Computed values

- rhombohedral BiTa3P6O24 [#146]: r²SCAN optical permittivity ε_opt 3.15, ionic permittivity 7.06, refractive index 1.78, birefringence magnitude 0.028, sub-gap reflectivity R 0.078, high-frequency polarizability α∞ 49.5 Å³ per formula unit
- C12H14N2O2S [P21]: r²SCAN+rVV10 electron m* (∥ b) 0.85 m₀, electron effective mass along the a axis 9.5 m₀
- orthorhombic ZnGdTlS3 [#63]: r²SCAN+rVV10 shifted to the HSE06 gap threshold energy for direct absorption of 1 per micrometer 3.22 eV, calculated absorption onset relative to the band gap 0.06 eV, threshold energy for direct absorption of 10 per micrometer 3.85 eV, coefficient of direct absorption for 589 nm light 0.00 per μm, maximum theoretical PV efficiency for a 0.5-micrometer-thick absorber (direct absorption only) 2.5 %
- zinc-blende boron nitride, migration of the W interstitial, +2 charge state: HSE06 E_mig for 3D diffusion 2.15 eV
- hexagonal Ni4YB [#191]: r²SCAN V/N 12.2 Å^3/atom
- Dy2OS2 [Pnma], at 300 K: r²SCAN lattice thermal conductivity κL in the a direction 2.4 W/mK, κph ∥ b 7.1 W/mK, c-axis phonon thermal conductivity kph 3.9 W/mK
- monoclinic C10H8AgClN2 [#15]: r²SCAN+SOC intrinsic thermopower at 900 K 790 μV K⁻¹
- glassy Te-Ge-As (29 at.% Ge and 12 at.% As, balance Te): r²SCAN with HSE06's shift (remark: a learned potential made the glass) refractive index at 1550 nm 4.235
- monoclinic Zn4Cu3Pt2 [#12]: r²SCAN elastic constant C44 79.3 GPa, elastic constant C55 44.1 GPa, elastic constant C66 78.6 GPa, elastic constant C15 30.7 GPa, elastic constant C25 -3.7 GPa, elastic constant C35 -24.4 GPa
- triclinic U2CrLi3S6 [#2]: r²SCAN VB effective density of states at 300 K 5.6e+19 cm⁻³, energy offset ΔE to the next same-spin valence band 0.37 eV, energy spacing ΔE between the α- and β-spin valence-band tops 2.46 eV
- monoclinic AlLaSe2 [#6], 600 K: r²SCAN cubic-to-harmonic force ratio in percent at classical thermal displacements 26, percentage of the inverse lifetime of heat-carrying phonons due to four-phonon collisions 13, percentage of κ_lat carried by phonon coherences 3
- Zr3CdH [Pm-3m]: r²SCAN formation energy -0.26 eV per atom
- tetragonal BeZnO2 [#122], p-type carriers: HSE06+SOC (PF/τ)_max (300 K) 23 ×10¹⁰ W/(m K² s), (PF/τ)_max (600 K) 53 ×10¹⁰ W/(m K² s), (PF/τ)_max (900 K) 66 ×10¹⁰ W/(m K² s)
- SrCaMo2O8 [I-4]: evGW0@r²SCAN calculated bandgap 6.10 eV
- K2CdSiS4 [C2]: PBEsol (remark: doubtful: it relaxed to a cell whose proportions differ from the given one's by over 8%) softest optical mode frequency at q = 0 (negative if unstable) 58.31 1/cm, mean electronic dielectric constant ε∞ 4.435, static refractive index n(0) averaged over directions 2.106
- monoclinic CuCaGe2O6 [#15]: r²SCAN (remark: without LO-TO splitting) maximum zone-center phonon frequency (no LO-TO splitting) 841 1/cm
- tetragonal Cu2SrSiS4 [#112], at 3 GPa: HSE06 relative change in volume ΔV/V0 -4.323 %
- orthorhombic Sn2Ca3O7 [#36]: r²SCAN shifted to the HSE06 gap threshold energy for direct absorption of 1 per micrometer 4.65 eV, calculated absorption onset relative to the band gap 0.20 eV, threshold energy for direct absorption of 10 per micrometer 5.15 eV, coefficient of direct absorption for 589 nm light 0.00 per μm, maximum theoretical PV efficiency for a 0.5-micrometer-thick absorber (direct absorption only) 0.0 %
- rock-salt NdS(100)/cubic KNiF3(100): r²SCAN+rVV10 (remark: this method failed a lab check: work of separation) ideal work of separation (W_sep) 1.63 J m-2
- monoclinic AcCeK2Se4 [#10]: r²SCAN+rVV10 potassium 3p occupation number per atom 6.0, VBM-referenced center of mass of the occupied K 3p partial DOS -14.19 eV, cerium 5d occupation number per atom 1.7, cerium 4f occupation number per atom 1.2, VBM-referenced center of mass of the occupied Ce 4f partial DOS -0.21 eV, actinium 6d occupation number per atom 1.8
- Ba4AsSe2I [P2/m]: HSE06 mean I-site bond distance (CN = 6) 3.530 angstrom
- Mg5Be7As8 [C2/m]: r²SCAN+rVV10 crystal density 3.97 g/cm^3, formation energy with respect to competing phases 25 meV/atom, E_coh 3.50 eV per atom
- AgTeSe2 [I4/mmm]: r²SCAN resistivity–mean free path product along the worst axis 10.7 ×10⁻¹⁶ Ω m²
- tetragonal Ag4Au [#139]: PET-MAD-S 1.6 (machine-learned potential) V/N 17.5 Å^3/atom
- trigonal NiTe2(0001)/hexagonal WC(11-20): r²SCAN+rVV10 ideal work of separation (W_sep) 1.77 J m-2, minimum distance across the interface d_min 2.21 angstrom, work function of NiTe2 minus that of WC -0.133 eV
- cubic NiCa3Ba [#221]: r²SCAN average net Bader charge per Ba atom 0.63 e, average net Bader charge per Ca atom 1.02 e, average net Bader charge per Ni atom -3.69 e
- MgCoZn12 [C2/m], (110) surface, 11.7 Å film: HSE06 calculated bandgap 0.00 eV
- tetragonal ZrSc2La [#123]: r²SCAN orbital-resolved DOS at EF for La 5d (eV⁻¹ per La atom) 1.45, orbital-resolved DOS at EF for La 4f (eV⁻¹ per La atom) 0.17, orbital-resolved DOS at EF for Sc 3d (eV⁻¹ per Sc atom) 1.08, orbital-resolved DOS at EF for Zr 4d (eV⁻¹ per Zr atom) 1.36
- monoclinic BiLu3O3 [#12]: r²SCAN energy above the convex hull 45 meV/atom, E_coh 6.37 eV per atom, crystal density 10.52 g/cm^3, ΔEf with SOC -2.959 eV per atom
- hexagonal GaN(10-10)/4H SiC(10-10): r²SCAN+rVV10 ideal work of separation (W_sep) 3.11 J m-2, minimum distance across the interface d_min 1.66 angstrom, interface dipole potential step ΔV -0.47 eV
- melt-quenched amorphous Fe-Cr-B (32 at.% Cr and 10 at.% B, balance Fe): r²SCAN (remark: a learned potential made the glass) harmonic heat capacity at 100 K 0.250 kJ/(kg K), harmonic heat capacity at 150 K 0.345 kJ/(kg K), harmonic heat capacity at 200 K 0.396 kJ/(kg K), harmonic heat capacity at 250 K 0.427 kJ/(kg K), harmonic heat capacity at 300 K 0.445 kJ/(kg K), harmonic heat capacity at 400 K 0.466 kJ/(kg K)
- cubic Hf4BN3 [#221]: PBEsol+SOC median phonon energy weighted by contribution to the resistivity at 77 K 14 meV